Zn$_{4}$In$_{2}$O$_{7}$ [P6$_{3}$/mmc], hole-type charge carriers by r2SCAN+SOC (remark: The undoped crystal's own electrons and holes change the coefficient by 10 μV/K or more up to 10¹⁸ per cm³ at 900 K, and the second set's often at heavier doping and lower temperature too. Those values hang on the gap, and on giving electrons and holes the same relaxation time. r2SCAN usually makes a gap too narrow) => thermopower at 900 K for a doping level of 1e+19 cm⁻³ 626 μV/K, thermopower at 900 K for a doping level of 1e+20 cm⁻³ 433 μV/K, thermopower at 900 K for a doping level of 1e+21 cm⁻³ 239 μV/K
Sc2GeS4 [P21/m] by r2SCAN+rVV10 => volume 21.2 Å³ per atom
C6ON4 [P21/c] by r2SCAN+rVV10 => number of electrons in occupied 2p states per C atom 2.3, centre of gravity of the occupied C 2p states with respect to the top of the valence band -3.65 eV, number of electrons in occupied 2p states per O atom 4.2, centre of gravity of the occupied O 2p states with respect to the top of the valence band -3.18 eV, number of electrons in occupied 2p states per N atom 3.4, centre of gravity of the occupied N 2p states with respect to the top of the valence band -1.50 eV
ScZrAu$_{6}$ [Pmm2] by DFT-r2SCAN => number of electrons in occupied 3d states per Sc atom 1.9, centroid of the occupied Sc 3d PDOS (E$_{F}$ = 0) -2.85 eV, number of electrons in occupied 4d states per Zr atom 3.1, centroid of the occupied Zr 4d PDOS (E$_{F}$ = 0) -3.03 eV, number of electrons in occupied 5d states per Au atom 9.6, centroid of the occupied Au 5d PDOS (E$_{F}$ = 0) -4.93 eV
RhSn [P6$_{3}$/mmc] by PET-MAD-S 1.6 (machine-learned potential) (remark: without LO-TO splitting) => highest phonon wavenumber at q = 0 (without LO–TO splitting) 204 cm⁻¹
K2BeGeS4 [C2] by DFT-HSE06 => theoretical min. direct gap 4.02 eV
CsAu2AsSe4 [I222] by r2SCAN+rVV10 => electron density-of-states effective mass 1.1 m_0, effective density of states in the conduction band at 300 K 2.8e+19 cm^-3, spacing of the two lowest CBs 1.47 eV, hole eff. mass 0.72 m_0, effective hole mass for density of states calculations 0.87 m_0, effective valence band density of states (300 K) 2.1e+19 cm^-3
PrLuSe3 [Cmcm] by r2SCAN+rVV10 => nearest-neighbour bond length d(Lu–Se) 2.71 Å, nearest-neighbour bond length d(Pr–Se) 2.93 Å
Ag$_{2}$CdGeTe$_{4}$ [I$\bar{4}$2m], uniaxially strained by -3% along [100] by DFT-HSE06 => theoretical E$_{g}$ 0.47 eV
TaV2B4 [Immm] by DFT-r2SCAN => 5d-projected local density of states at the Fermi level per eV per tantalum atom 0.41, 3d-projected local density of states at the Fermi level per eV per vanadium atom 0.94, 2p-projected local density of states at the Fermi level per eV per boron atom 0.065
TiTa$_{2}$P [Cmcm] by DFT-r2SCAN => unscreened plasma energy of the conduction electrons 3.77 eV, minimum unscreened ħω_p over polarizations 3.71 eV, energy of the lowest plasmon mode 20.87 eV, solar absorptance α$_{s}$ (opaque) 44 %, T$_{vis}$ of a 10 nm film 21 %, width of the energy range where the principal components of Re ε differ in sign 0.00 eV
CaLaN [P3m1] by r2SCAN+rVV10 => 3d-projected local density of states at the Fermi level per eV per calcium atom 0.42, 5d-projected local density of states at the Fermi level per eV per lanthanum atom 0.98, 4f-projected local density of states at the Fermi level per eV per lanthanum atom 0.18, 2p-projected local density of states at the Fermi level per eV per nitrogen atom 0.12